Simulation summary

formula & space group & functional & remark & result \\
\hline
3R-MoTe2 & #160 & rVV10 & - & volume of the unit cell (hexagonal axes, 9 atoms) 241.0 Å³ \\
RbAuS2O8 & #2 & r2SCAN meta-GGA & - & volume of the unit cell 178.0 Å³; number of formula units Z 1 \\
NaBeAs & #194 & r2SCAN meta-GGA & - & volume of the unit cell 111.4 Å³; number of atoms in the cell 6 \\
LuNi & #62 & r2SCAN meta-GGA & - & volume of the unit cell (Z = 4) 147.4 Å³ \\
In2NP & #123 & PET-MAD-S 1.6 (machine-learned potential) & - & volume of the unit cell (Z = 1) 67.29 Å³ \\
galena (PbS) & #225 & LAK & - & volume of the unit cell 224.6 Å³; number of atoms in the cell 8 \\
Ti3Al & I4/mmm & r2SCAN+D3(BJ)-ATM & - & volume of the unit cell 131.4 Å³; number of formula units Z 2; volume per atom 16.42 Å³ \\
W2S3Te & Imm2 & rev-vdW-DF2 & - & volume of the unit cell 489.0 Å³; number of atoms in the cell 24 \\
La6MgIn & #225 & r2SCAN meta-GGA & - & volume of the unit cell 1063 Å³; number of formula units Z 4; volume per atom 33.22 Å³ \\
CuP2CrSe6 & #5 & rev-vdW-DF2 & - & volume of the unit cell 441.6 Å³; number of atoms in the cell 20; volume per atom 22.08 Å³ \\
Ga3AlN4 & Pm & PET-MAD-S 1.6 (machine-learned potential) & - & volume of the unit cell 89.05 Å³; number of formula units Z 1; volume per atom 11.13 Å³ \\
Ti6As & P-31m & MS0 & - & volume of the unit cell (Z = 1) 129.9 Å³ \\
Ni6Cu2Zn & #69 & r2SCAN+rVV10 & - & volume of the unit cell 389.4 Å³; number of atoms in the cell 36 \\
YCoGa5 & #123 & DFT (PBE) & - & volume of the unit cell (Z = 1) 122.3 Å³; volume per atom 17.47 Å³ \\
K2WCl6 & #225 & DFT (PBEsol) & - & volume of the unit cell (36 atoms) 909.9 Å³; volume per atom 25.28 Å³ \\
In5PSb4 & R3m & HSE06 hybrid DFT & - & volume of the unit cell (hexagonal axes) 993.7 Å³; number of formula units Z 3 \\
WTi2ReS8 & #187 & PBE+D3(BJ) & - & volume of the unit cell 211.8 Å³; number of formula units Z 1 \\
Hf3TaN & Pm-3m & WC & - & volume of the unit cell 86.19 Å³; number of formula units Z 1 \\
Mg2ZnSb2 & P3m1 & SCAN+rVV10 & - & volume of the unit cell 121.2 Å³; number of atoms in the cell 5 \\
ordered Na2S0.5Se0.5 & #38 & DFT (PBE) & - & volume of the unit cell 266.0 Å³; number of atoms in the cell 12; volume per atom 22.17 Å³ \\
Ni3ReO6 & R3 & r2SCAN+rVV10 & - & volume of the unit cell (hexagonal axes) 297.3 Å³; number of formula units Z 3 \\
MgLuNO & #123 & DFT (PBEsol) & - & volume of the unit cell (4 atoms) 47.12 Å³; volume per atom 11.78 Å³ \\
Ba4Zr3S10 & #139 & r2SCAN+rVV10 & - & volume of the unit cell 890.5 Å³; number of atoms in the cell 34; volume per atom 26.19 Å³ \\
V2FeNi3 & P4/mmm & HSE06 hybrid DFT & - & volume of the unit cell 69.36 Å³; number of atoms in the cell 6 \\
PbCl2-type BaCl2 & - & optB86b-vdW & - & volume of the unit cell (Z = 4) 345.1 Å³; volume per atom 28.76 Å³ \\
LiFeZrSnO6 & #146 & MACE-MPA-0 (machine-learned potential) & not the ground state & volume of the unit cell (hexagonal axes, Z = 3) 352.4 Å³; volume per atom 11.75 Å³ \\
Pd2In3Sn & #224 & r2SCAN meta-GGA & - & volume of the unit cell (12 atoms) 263.0 Å³ \\
Mn4CrB3O10 & #8 & PBE+U & - & volume of the unit cell 379.8 Å³; number of formula units Z 2 \\
SrMgPd2Zn2 & #164 & DFT (PBEsol) & - & volume of the unit cell 117.9 Å³; number of atoms in the cell 6; volume per atom 19.65 Å³ \\
Mo2PtNi & #25 & BEEF-vdW & - & volume of the unit cell 58.17 Å³; number of formula units Z 1 \\
Pt2Cu5Au2 & C2/m & r2SCAN meta-GGA & - & volume of the unit cell (18 atoms) 252.4 Å³ \\
Si4TeSe3 & Pmn21 & r2SCAN+rVV10 & - & volume of the unit cell 356.2 Å³; number of formula units Z 2 \\